DFT results

Within SG4, rhenium triboride (No. 166) is found to have a calculated band gap of 0.00 eV.
CuPt4Ni3 (No. 123) (at a pressure of 2.5 GPa) was studied in GGA-PBEsol, where its lattice constant a equals 2.688 Å, its lattice constant c equals 14.20 Å, its density equals 16.51 g/cm³, its mean distance to the nearest neighbour equals 2.593 Å, its shortest distance from Ni to its first shell of neighbours equals 2.583 Å and its longest distance from Ni to its first shell of neighbours equals 2.688 Å.
Within r2SCAN with HSE06 band edges, Mg on the Cu site in copper barium tin sulfide (No. 152) (in the growth regime where the defect forms most readily) is found to have a formation energy with Fermi level at valence band top (charge +1) of -0.17 eV.
Within r2SCAN+rVV10, tetragonal Pb2ZrTiO6 (110) [perovskite (100)] on top of cubic NiO (100) is found to have a work of separation of 2.42 J/m², a shortest distance across of 2.07 Å and an interface dipole of -0.55 eV.
HfIrGe (Pnma) was studied in r²SCAN, where its absorption of a small sphere in water (400 to 700 nm) equals 11 μm²/μm³ and its absorption of a small sphere in water (700 to 1350 nm) equals 3.5 μm²/μm³.
Within r²SCAN, PtCrTi2 (No. 123) is found to have an elastic constant (C11) of 247 GPa, an elastic constant (C12) of 134 GPa, an elastic constant (C13) of 119 GPa, an elastic constant (C33) of 299 GPa, an elastic constant (C44) of 75.2 GPa and an elastic constant (C66) of 82.1 GPa.
Within r²SCAN, Ga2Sr3Ge4 (No. 12) is found to have a formation energy of -0.58 eV per atom.
When YOF (orthorhombic) is measured, the refractive index is 1.76 (at 589 nm). yttrium oxyfluoride (No. 62) was studied in r2SCAN shifted to the HSE06 gap, where its refractive index at 589 nm (along a) equals 1.72, its refractive index at 589 nm (along b) equals 1.78 and its refractive index at 589 nm (along c) equals 1.80.